First-principles data

According to DFT (r2SCAN), rubidium metatitanate (Cmce, no. 64) has a net magnetic moment of 0.00 μB/formula unit. At the DFT (r2SCAN) level, CoAg (P21/m) (remark: another spin order may be lower) shows a net magnetic moment of 1.91 μB/formula unit. At the DFT-PBEsol level, NbWCo8 (P4/m, no. 83) (remark: another spin order may be lower) shows a net magnetic moment of 7.20 μB/formula unit. At the DFT-PBE level, Sr2HoRuO6 (P21/c) (remark: 4f moments left out) shows a net magnetic moment of 0.00 μB/formula unit. At the DFT (r2SCAN) level, KCaBO3 (C2/m, no. 12) shows a net magnetic moment of 0.00 μB/formula unit. At the DFT (LDA) level, AlB2-type tantalum diboride (P6/mmm, no. 191) shows a net magnetic moment of 0.00 μB/formula unit. At the DFT (r2SCAN) level, CrPd3Co2O6 (C2/m, no. 12) (remark: another spin order may be lower) shows a net magnetic moment of 2.94 μB/formula unit. At the DFT (r2SCAN) level, RbHfF5 (P4/mmm) shows a net magnetic moment of 0.00 μB/formula unit. At the r2SCAN+U level, Ba3Np2VO9 (Cc, no. 9) shows a net magnetic moment of 1.00 μB/formula unit. According to DFT (r2SCAN), Mn4Ge (C2/m, no. 12) has a net magnetic moment of 0.00 μB/formula unit. At the vdW-DF level, Ni2Pd8Ga (C2/m, no. 12) (remark: another spin order may be lower) shows a net magnetic moment of 2.73 μB/formula unit. According to DFT (r2SCAN), RaNi12B6 (Cmc2_1, no. 36) has a net magnetic moment of 0.00 μB/formula unit. According to r2SCAN+rVV10, BiCu2I5 (Cm, no. 8) has a net magnetic moment of 0.00 μB/formula unit. At the hybrid DFT (HSE06) level, Rh2NiSn (Fm-3m) shows a net magnetic moment of 1.41 μB/formula unit. According to hybrid DFT (HSE06), Cs3RbPb2Si2 (I-4c2, no. 120) has a net magnetic moment of 0.00 μB/formula unit. According to r2SCAN+rVV10, Ba6Ti4O13(O2) (Pmma, no. 51) has a net magnetic moment of 0.00 μB/formula unit. At the DFT (r2SCAN) level, ScFeS3 (Pm-3m, no. 221) (remark: doubtful; another spin order may be lower) shows a net magnetic moment of 2.87 μB/formula unit. At the r2SCAN+rVV10 level, braunite (Mn7SiO12) shows a net magnetic moment of 29.0 μB/formula unit. According to DFT (r2SCAN), nickel(II) selenate (Cmcm, no. 63) (remark: not the ground state) has a net magnetic moment of 2.00 μB/formula unit. According to DFT (r2SCAN), Mg3ZnO4 (Cmmm, no. 65) has a net magnetic moment of 0.00 μB/formula unit. According to DFT (r2SCAN), MnFeBe4 (P-3m1) has a net magnetic moment of 0.00 μB/formula unit. At the hybrid DFT (HSE06) level, Mn2Ga2AlIn (Cm) (remark: another spin order may be lower) shows a net magnetic moment of 5.86 μB/formula unit. At the HSE06+D3 level, GaAlSb2 (R3m, no. 160) shows a net magnetic moment of 0.00 μB/formula unit. At the PBE+rVV10L level, MgP2TiS6 (C2, no. 5) (remark: not the ground state) shows a net magnetic moment of 1.68 μB/formula unit.